crystal, space group, functional, E(VB) − E(VB−1) [eV]
Ag₂HgI₃Br, "Cm, #8", r2SCAN+rVV10, 0.00